Calculations on the Mg$_2$SiO$_4$(100)/hexagonal MoTe$_2$(0001) interface with r2SCAN+rVV10 yield an interfacial work of separation of 0.434 J m⁻², a minimum atom–atom distance between film and substrate of 2.91 Å and an interface dipole Δ of 0.210 eV. With r2SCAN meta-GGA, we obtain for Na$_2$Al$_2$SnS$_6$ in #12 a distance between the nearest aluminum and sulfur atoms of 2.42 Å, a distance between the nearest tin and sulfur atoms of 2.53 Å and a distance between the nearest sodium and sulfur atoms of 2.85 Å. Calculations on PdPtAg$_2$ in #160 with r2SCAN meta-GGA yield an E$_{form}$ of -0.07 eV atom⁻¹. With r2SCAN+rVV10 with HSE06 band edges, we obtain for the CuRhO$_2$(10$\bar{1}$4)/Ca$_4$As$_2$O(001) heterojunction a valence band offset ΔE$_v$ (positive if lower in the substrate) of -0.56 eV. With r2SCAN meta-GGA, we obtain for MgV$_2$O$_5$ in #63 (uniaxial strain ∥ [001]: -1.2%) a d$_{max}$ from O to its first coordination shell of 2.031 Å and a mean lateral strain ε$_{lat}$ of 0.356 %. Calculations on Ca$_2$CuF$_8$ in #12 with r2SCAN and HSE06 yield an electronic part of the relative permittivity (ε$_{el}$) of 2.97, a lattice contribution to the static dielectric constant of 4.06, a RI of 1.72, a n$_{max}$ − n$_{min}$ of 0.148, a sub-bandgap reflectance of 0.070 and an electronic polarizability of 13.4 Å³ per formula unit. Calculations on alpha-nitrate of potash with revPBE+D3 yield a static dielectric constant of 4.6. In experiments on it, the static permittivity is 5 (293 K). Calculations on actinium sesquioxide (Ac$_2$O$_3$) in #164 (under biaxial strain of -1% in the (0001) plane) with HSE06 hybrid DFT yield a calculated E$_g$^dir of 5.323 eV, a strain energy E$_s$ of 2.640 meV per atom and an avg. in-plane stress (+ = tension) of -2.243 GPa. Calculations on CoInGa$_2$O$_6$ in #15 with r2SCAN+U yield an avg. Bader vol. (Co) of 7.9 Å^3, an avg. Bader vol. (In) of 11.3 Å^3, an avg. Bader vol. (Ga) of 8.8 Å^3 and an avg. Bader vol. (O) of 13.1 Å^3. With r2SCAN+rVV10, we obtain for C$_{20}$H$_{17}$NO in #2 an effective mass of holes at 5° to the c-axis of 5.7 m₀ and a hole effective mass m$_h$* at 13° from the b* axis of 14 m₀. Calculations on Mg2NiCuGe2 in Ibam with r2SCAN meta-GGA yield a mean atomic volume of 16.0 A^3/atom. With r2SCAN meta-GGA, we obtain for SrAl$_2$(SeO$_3$)$_4$ in #2 a m*$_{DOS}$ (electrons) of 5.2 m₀, a conduction band effective density of states N$_c$ at 300 K of 3e+20 per cm³, an energy offset of the second conduction band from the first of 0.00 eV, a hole eff. mass of 8.5 m₀, a DOS effective mass m*$_{DOS}$ (holes) of 6.0 m₀ and an effective density of states at the valence band edge at 300 K of 3.7e+20 per cm³. Calculations on CaNi2O4 in C2/c with r2SCAN+U yield a splitting between the top valence band and the next same-spin band of 0.05 eV. With HSE06 hybrid DFT, we obtain for Ba$_3$Ag$_2$P$_4$ in #12 (remark: without LO-TO splitting) a maximum zone-center phonon frequency (no LO-TO splitting) of 353 cm-1. With r2SCAN meta-GGA, we obtain for Er$_3$Si$_3$O$_{10}$F in #14 a G of 65.9 GPa, a Young's modulus (Y) of 171 GPa, a transverse contraction ratio of 0.30, a crystal density of 6.20 g/cm³, a modulus of hydrostatic compression of 139 GPa and a universal anisotropic index of 0.53. Calculations on Dy$_3$Si$_2$O$_6$Cl$_5$ in #12 with r2SCAN meta-GGA yield a hole effective mass along the b axis of 3.1 m₀, an effective mass of holes at 10° to the c-axis of 5.4 m₀ and a m$_h$* (10° from a*) of 14 m₀. With r2SCAN meta-GGA, we obtain for Y$_2$InB$_2$ in #187 a compression modulus of 91 GPa. With PBEsol+DMFT, we obtain for FeCo$_2$AlC in #123 a largest paramagnetic-state d-shell local moment at long times of 0.621 μ_B, a max. d-shell μ$_{inst}$ of 1.825 μ_B and a quasiparticle mass renormalization of 1.864. Calculations on TlCoFe2Cl8 in P-1 with r2SCAN+U+rVV10 yield an EFG V$_{zz}$ (Fe) of 11.1 ×10²¹ V/m² and a quadrupole asymmetry parameter for iron of 0.37. With r2SCAN+rVV10, we obtain for BaTcBr$_6$ in #12 a 5p-projected electron count per Ba site in the occupied bands of 6.0, a centre of gravity of the occupied Ba 5p states with respect to the top of the valence band of -12.63 eV, a 4d-projected electron count per Tc site in the occupied bands of 5.3, a centre of gravity of the occupied Tc 4d states with respect to the top of the valence band of -2.98 eV, a 4p-projected electron count per Br site in the occupied bands of 5.4 and a centre of gravity of the occupied Br 4p states with respect to the top of the valence band of -2.14 eV. With r2SCAN+rVV10, we obtain for Rb$_3$MnSc$_3$S$_8$ in #166 a 4p-projected electron count per Rb site in the occupied bands of 6.0, a centre of gravity of the occupied Rb 4p states with respect to the top of the valence band of -10.73 eV, a 3d-projected electron count per Mn site in the occupied bands of 5.3, a centre of gravity of the occupied Mn 3d states with respect to the top of the valence band of -3.32 eV, a 3d-projected electron count per Sc site in the occupied bands of 1.6 and a 3p-projected electron count per S site in the occupied bands of 4.9. With r2SCAN+rVV10, we obtain for Pt3Bi4 in C2/m an imaginary dielectric function ε$_2$ (interband only) at 0.5 eV of 76, an imaginary dielectric function ε$_2$ (interband only) at 0.75 eV of 71, an imaginary dielectric function ε$_2$ (interband only) at 1 eV of 61, an imaginary dielectric function ε$_2$ (interband only) at 1.25 eV of 43, an imaginary dielectric function ε$_2$ (interband only) at 1.5 eV of 31 and an imaginary dielectric function ε$_2$ (interband only) at 2 eV of 21. Calculations on BiNiIn$_2$S$_6$ in #11 with r2SCAN+rVV10 shifted to the HSE06 gap yield a calculated absorption onset energy minus bandgap of 0.05 eV, a direct absorption onset at α = 10 μm⁻¹ of 1.31 eV, an α at 589 nm (direct transitions only) of 20 per μm and a limiting efficiency of a 0.5-micrometre-thick solar cell based on the direct absorption spectrum of 31.6 %. Calculations on zinc-blende ZnS in F-43m with Boltzmann transport with scattering in proportion to the density of states (r2SCAN's bands fitted to HSE06's, with spin-orbit coupling) yield a Seebeck coefficient α with DOS-proportional scattering at a p-type doping level of 10²¹ cm⁻³ and 600 K of 80 uV/K. With r2SCAN meta-GGA, we obtain for Mg$_{14}$CrAl in #38 a Cr 3d contribution to N(E$_F$) in states per eV per Cr atom of 0.41 and an Al 3p contribution to N(E$_F$) in states per eV per Al atom of 0.40. With HSE06 hybrid DFT, we obtain for a substitutional potassium impurity at the hafnium site (K$_{Hf}$) in ferroelectric orthorhombic hafnium(IV) oxide an ε(-1/-3) − E$_v$ of 1.71 eV and an E$_c$ − ε(-1/-3) of 4.38 eV. Calculations on copper(II) aluminate (CuAl$_2$O$_4$) in #122 with r2SCAN+U yield a maximum on-site magnetic moment of 0.76 μ_B, a spontaneous magnetization of 0.00 T and a FM stabilisation energy against the most favourable competing order of -2 meV per magnetic atom. With DFT (PBEsol), we obtain for B$_4$N$_2$AsP in #6 a mean atomic volume of 9.0 A^3/atom. Calculations on TaNb$_2$Mn$_8$Al in #156 with r2SCAN meta-GGA yield an elastic modulus c$_{11}$ of 219 GPa, an elastic modulus c$_{12}$ of 17.4 GPa, an elastic modulus c$_{13}$ of 40.4 GPa, an elastic modulus c$_{33}$ of 260 GPa, an elastic modulus c$_{44}$ of 84.6 GPa and an elastic modulus c$_{14}$ of -2.8 GPa. With r2SCAN meta-GGA, we obtain for UGa$_3$ in #221 a G of 64.3 GPa, a Young's modulus (Y) of 157 GPa, a transverse contraction ratio of 0.22, a crystal density of 9.63 g/cm³, a modulus of hydrostatic compression of 92.5 GPa and a universal anisotropic index of 0.08. Experimentally, it has a density of 9.686 g/cm³ (Cu3Au type, X-ray density) and a bulk modulus of 99 GPa (AuCu3 type). Calculations on BeZn2S3 in Imm2 (at 9 GPa) with DFT (PBEsol) (remark: without LO-TO splitting) yield a maximum zone-center phonon frequency (no LO-TO splitting) of 621 cm-1. Calculations on ZnC$_4$H$_4$Se$_4$ in #5 with MACE-MPA-0 (machine-learned potential) (remark: without LO-TO splitting) yield a maximum zone-center phonon frequency (no LO-TO splitting) of 2981 cm-1.